Calculated properties

## Sr<sub>3</sub>Th<sub>2</sub>NpN<sub>6</sub> (C2/m, No. 12)
r2SCAN results
electron mass (along b): 0.37 m_e
electron mass (at 8° from a): 0.38 m_e
electron mass (at 8° from the normal to the ab plane): 0.42 m_e

## AgCuMgSiS4 (I-4)
HSE06 results
calculated band gap: 3.0 eV

## Sc<sub>2</sub>SiSb (Cmcm, No. 63)
r2SCAN results
mean Bader basin volume (Sc): 12.1 Å³
mean Bader basin volume (Si): 26.8 Å³
mean Bader basin volume (Sb): 35.8 Å³

## ZnCrP<sub>2</sub>O<sub>7</sub> (P-1, No. 2)
r2SCAN+U results
quadrupole coupling size (Cr): 5.20 MHz
highest NQR line (Cr): 2.75 MHz